[r²SCAN] TlCrO4F [C2/m]: computed spin-orbit-corrected direct band-gap energy = 2.36 eV
[r²SCAN] Au5GeSb4 [I4/mmm]: L* (CIELAB colour) = 91, a* = 1, b* value = -1, C*_ab = 2
[r2SCAN+rVV10] Pnma PdSi(111) on Pm-3m KTaO3(110) (remark: this method failed a lab check: work of separation): work of separation (WoS) = 1.28 J m⁻²
[HSE06] monoclinic WO3 [P21/c], W vacancy, site 4e at 0.47 0.53 0.72: (−1/−2) thermodynamic transition level above the valence band edge = 1.90 eV, (−1/−2) thermodynamic transition level below the conduction band edge = 1.00 eV, (−2/−6) thermodynamic transition level above the valence band edge = 2.19 eV, (−2/−6) thermodynamic transition level below the conduction band edge = 0.71 eV
[HSE06] C12H16BrNO3 [#2]: computed minimum direct band gap = 4.90 eV, computed fundamental gap including spin–orbit effects = 4.86 eV
[r²SCAN] TiVCAs [#164]: shear modulus G = 134 GPa, elastic modulus = 327 GPa, Poisson's coefficient ν = 0.23, theoretical density = 6.19 g/cm³, K = 199 GPa, universal anisotropy index A^U = 0.28
[r2SCAN+rVV10] non-crystalline Ge31Te33S36 (at.%) (remark: a learned potential made the glass; its conductivities tend to be high): κ_min (Cahill-Pohl, 300 K) = 0.29 W/mK, Cahill–Pohl κ_min(T → ∞) = 0.29 W/mK, longitudinal acoustic velocity = 2.47 km s⁻¹, shear sound velocity = 1.36 km s⁻¹
[r²SCAN] LiVO2(TeO3) [P212121] (remark: signs depend on the cell's orientation): ionic contribution to the Pockels coefficient r41 = -6.21 pm/V, ionic contribution to the Pockels coefficient r52 = -3.74 pm/V, ionic contribution to the Pockels coefficient r63 = -2.49 pm/V
[r2SCAN+rVV10 and r2SCAN] AuAl5Te8 [P-42m]: maximum longitudinal piezoelectric modulus e = 0.11 C/m2, maximum longitudinal piezoelectric strain constant = 2.1 pC/N, maximum shear piezoelectric coefficient d = 4.3 pC/N, absolute value of the hydrostatic piezoelectric charge coefficient = 0.0 pC/N, effective g_33 along the optimum direction = 22.3 mV m/N, maximum thickness-mode electromechanical coupling coefficient k_t² = 0.2 %
[PET-OMat-S (machine-learned potential)] LaRuGe2 [#166]: elastic modulus C11 = 178.8 GPa, elastic modulus C12 = 107.6 GPa, elastic modulus C13 = 67.18 GPa, elastic modulus C33 = 128.5 GPa, elastic modulus C44 = 53.84 GPa
[r2SCAN+rVV10] Ac4RhPtBr2 [#10]: electric field gradient (EFG) V_zz at rhodium nuclei = -4.26 ×10²¹ V/m², electric field gradient asymmetry η at the rhodium nucleus = 0.16
[r²SCAN] Y4Pt2In5 [P2/m]: NN Pt–Pt separation = 2.86 Å, nearest-neighbour Y–Pt distance = 2.86 Å, nearest-neighbour Pt–In distance = 2.89 Å, NN In–In separation = 2.98 Å
[MACE-MPA-0 (machine-learned potential)] Rh2Co3 [#139]: enthalpy of formation = 0.1 eV/atom
[r²SCAN] SrVN2 [#14]: CBM effective mass = 1.60 m_0
[HSE06] Ca2PtRhO6 [#12]: optical permittivity ε_opt = 6.68, index of refraction = 2.58, optical anisotropy Δn = 0.759, below-bandgap Fresnel reflectance = 0.195, optical polarizability = 17.6 Å³ per formula unit
[r2SCAN+rVV10] C5H6N3Br [#2]: B_0 = 11 GPa
[r²SCAN] MnScSb2 [#164]: v_L (polycrystal) = 4.259 km s⁻¹, S-wave velocity of the polycrystalline material = 2.403 km s⁻¹, θ_D from elastic constants = 276.8 K
[r2SCAN+U] Mg14ZnMnO16 [P4/mmm]: average Bader volume of Mg = 4.5 Å³, average Bader volume of Zn = 8.5 Å³, average Bader volume of Mn = 9.0 Å³, average Bader volume of O = 13.9 Å³
[r2SCAN+rVV10] Li3CePa2Te6 [#12]: local magnetic moment on Ce = 1.20 μB, local magnetic moment on Pa = 1.41 μB
[r²SCAN] Ca9Al4 [#87]: computed band gap = 0.0 eV
[r2SCAN+rVV10] CsLaMgTe3 [#63]: m_h* along a = 0.39 m_0, hole mass along the b-axis = 2.4 m_0, m_h* along c = 14 m_0
[r²SCAN] α-Zn3(BO3)(PO4): maximum longitudinal piezoelectric modulus e = 1.08 C/m2, maximum longitudinal piezoelectric strain constant = 11.7 pC/N, maximum shear piezoelectric coefficient d = 19.4 pC/N, absolute value of the hydrostatic piezoelectric charge coefficient = 2.4 pC/N, effective g_33 along the optimum direction = 115 mV m/N, maximum thickness-mode electromechanical coupling coefficient k_t² = 7.3 %
[r²SCAN] VMnCoGa [#215], (110) slab: surface energy σ = 2.1 J m⁻²
[r²SCAN] Pd4AgSn [#12]: V/N = 16 Å³ per atom
[r2SCAN+U+rVV10] α-VTeO4, at a temperature of 600 K: median group velocity v_g of the heat carriers in the direction of maximum thermal conductivity = 2.4 km s⁻¹, median lifetime of phonons carrying heat along the best-conducting direction = 5.7 ps
[r2SCAN+rVV10] C8H12Cl3N5Os [C2/c]: hydrogen 1s occupation number per atom = 0.6, occupied H 1s band centre relative to the VBM = -5.87 eV, chlorine 3p occupation number per atom = 5.5, occupied Cl 3p band centre relative to the VBM = -1.96 eV
[r²SCAN] Ca2Pd5Zn12 [R-3m]: free-carrier plasma energy without interband screening = 4.57 eV, lowest principal unscreened plasma frequency = 4.12 eV, energy of the lowest plasmon mode = 11.50 eV, plasmonic FOM (−Re ε/Im ε) at 633 nm = 1.2, fraction of incident sunlight absorbed by an opaque specimen = 26 %, visible light transmittance of a 10 nm film = 32 %
[HSE06] LuF3 [#221]: computed minimum direct band gap = 8.97 eV, computed fundamental gap including spin–orbit effects = 8.69 eV, computed spin-orbit-corrected direct band-gap energy = 8.69 eV
[r²SCAN] Ca2RhSnGe [C2/m]: electric field gradient (EFG) V_zz at rhodium nuclei = -4.87 ×10²¹ V/m², electric field gradient asymmetry η at the rhodium nucleus = 0.53, electric field gradient (EFG) V_zz at tin nuclei = 12.0 ×10²¹ V/m², electric field gradient asymmetry η at the tin nucleus = 0.20, electric field gradient (EFG) V_zz at germanium nuclei = 10.7 ×10²¹ V/m², electric field gradient asymmetry η at the germanium nucleus = 0.67
[r²SCAN] Mg2AgAu5 [#55]: computed fundamental gap including spin–orbit effects = 0.00 eV
[r2SCAN+rVV10] Rb3K2CuSb2 [R-3m]: E_above_hull = 0.0 meV atom⁻¹, cohesive energy E_c = 2.25 eV/atom, theoretical density = 3.63 g/cm³, formation enthalpy with spin-orbit coupling = -0.490 eV/atom
[r2SCAN+rVV10] Zr6RuRh [I4/mmm]: enthalpy of formation = -0.4 eV/atom